1. Ni3Pt3TiHf (space group Fmmm): r2SCAN unit cell volume 888.0 Å³, number of formula units Z 8
2. NiTeSe3 (space group C2/m): r2SCAN unit cell volume (20 atoms) 480.8 Å³, volume per atom 24.04 Å³